Computed values

Compound  Symmetry  System  Theory  Result
tetragonal ReMoO6  P4/nmm  -  r²SCAN+U  cell volume per atom 13.5 A^3/atom
cubic InSb(100)/cubic MgSe2(100)  -  -  r²SCAN+rVV10  work of separation (WoS) 0.650 J/m^2; minimum interfacial distance 2.80 Å; interface dipole Δ -0.353 eV
δ-Al3Ni2  -  -  r2SCAN  imaginary part of the interband dielectric function at 3 eV 12; imaginary part of the interband dielectric function at 5 eV 10
MgHg3Se4  P-43m  (210) surface, ending in half a plane of Hg over half a plane of Se, Mg (out of MgHg) and 2 Se, from the bulk band edges  r²SCAN+rVV10  surface ionization potential 5.57 eV
tetragonal Ga2ZnGeN4  I-42m  -  r2SCAN  effective mass of conduction electrons within the a–b plane 0.19 m₀; electron effective mass along c 0.18 m₀
Ta3O2  P4/mmm  -  r2SCAN  K0 235 GPa
hexagonal ordered Ba0.5Sr0.5O  P-6m2  -1% uniaxial strain along [11-20]  rigid-ion Morse (force field)  ΔE vs. the undeformed cell 0.387 meV/atom; uniaxial stress (tension positive) -0.662 GPa
tetragonal Hf2Ge  I4/mcm  (1 0 1)-oriented surface, 10.2 Å film  SCAN  work function Φ 3.58 eV